First-principles data

| Formula | Space group | System | Functional | Cleavage energy Ecl [J/m²] |
|---|---|---|---|---|
| SiSe2 | P-4m2 | sheet, 3 layers | HSE06+D3 | 0.20 |
| BO3Sb | No. 2 | 2D slab, 4L | rVV10 | 0.51 |
| CuC2NH2Br | P-1 | sheet, 2 layers | r2SCAN+D3(BJ) | 0.29 |
| cobalt selenide CoSe2 | No. 164 | 2D slab, 3L | DFT (LDA) | 0.71 |
| MgAu2F8 | C2/m | sheet, 2 layers | HSE06+D3 | 0.28 |
| F2O6P2Zr | No. 164 | 2D slab, 2L | r2SCAN+D3(BJ)-ATM | 0.24 |
| palladium copper bromide PdCuBr6 | No. 12 | 2D slab, 2L | r2SCAN+D3(BJ) | 0.26 |
| F2O6P2Ti | No. 147 | 2D slab, 2L | HSE06+D3 | 0.18 |
| Sn3S5Se | P31m | sheet, 1 layer | rVV10 | 0.35 |
| ordered HfS0.5Se1.5 | No. 31 | 2D slab, 3L | r2SCAN+D3(BJ) | 0.34 |
| In6S2Se3Te | No. 8 | 2D slab, 1L | PET-OMAD-S+D3(BJ) (machine-learned potential) | 0.47 |
| Bi2S4Sb4Te5 | No. 8 | 2D slab, 2L | r2SCAN+rVV10 | 0.29 |
| ordered Sn0.8Ge0.2Se2 | No. 12 | 2D slab, 2L | HSE06+D3 | 0.23 |
| PtSe2 | R-3m | sheet, 2 layers | r2SCAN+rVV10 | 0.38 |
| orthorhombic BrTl | - | 2D slab, 2L | DFT (LDA) | 0.39 |
| HfTiTe4 | P2/m | sheet, 2 layers | rVV10 | 0.47 |
| MoVSe2Te2 | Pm | sheet, 3 layers | r2SCAN+rVV10 | 0.43 |
| InSb5Se4Te5 | No. 8 | 2D slab, 1L | MACE-MPA-0+D3(BJ) (machine-learned potential) | 0.42 |
| S2Se2TaW | No. 8 | 2D slab, 1L | r2SCAN+D3(BJ) | 0.50 |
| Hf3PtSe8 | C2/m | sheet, 1 layer | HSE06+D3 | 0.24 |
| niobium titanium tin sulfide NbTi2Sn2S10 | No. 12 | 2D slab, 1L | rVV10 | 0.39 |
| indium sulfide In2S3 | No. 36 | 2D slab, 2L | PET-OMat-S+D3(BJ) (machine-learned potential) | 0.33 |
| GeInS3 | No. 12 | 2D slab, 1L | MACE-MPA-0+D3(BJ) (machine-learned potential) | 0.39 |
| Zr2TiS4Se2 | Cm | sheet, 2 layers | rVV10 | 0.41 |